| Formula | Symmetry | Functional | Result |
|---|---|---|---|
| rhombohedral SrCAs₂ | No. 166 | PET-OMat-S (machine-learned potential) | elastic constant C11 27.38 GPa; elastic constant C12 18.68 GPa; elastic constant C13 21.04 GPa; elastic constant C33 36.80 GPa; elastic constant C44 0.64 GPa |
| RbIn | Fd-3m | PET-OMat-S (machine-learned potential) | elastic constant C11 18.45 GPa; elastic constant C12 8.26 GPa; elastic constant C44 0.28 GPa |